Calculated properties

La₅As₂P₂Sb (C2/m)
functional: DFT-PBEsol
unit cell volume: 574.1 Å³
number of formula units Z: 2
volume per atom: 28.71 Å³

β-molybdenum digermanide (I4/mmm)
functional: OFR2
conventional cell volume (6 atoms): 89.64 Å³

NbCuGe (Pnma)
functional: DFT-r2SCAN
unit cell volume (12 atoms): 176.6 Å³
volume per atom: 14.72 Å³

L12 AlCu₃
functional: SCAN
unit cell volume (4 atoms): 47.39 Å³

lead hafnium oxide (R3̄)
functional: DFT-r2SCAN
unit cell volume (hexagonal axes, Z = 6): 513.9 Å³

V₃SiGe₅ (C2)
functional: DFT-r2SCAN
volume of the unit cell (18 atoms): 253.6 Å³

Sr10Mg5WMo4O30 (P-1)
functional: DFT-r2SCAN
unit-cell volume: 615.5 Å³
number of formula units Z: 1
volume per atom: 12.31 Å³

In₃Ga₂P₅ (P4/mmm)
functional: DFT-r2SCAN
unit cell volume: 208.0 Å³
number of formula units Z: 1